Calculated properties

- tetragonal FeCr$_{2}$O$_{4}$: DFT-r2SCAN (remark: the magnetic order is undecided) total magnetic moment 1.00 μB/formula unit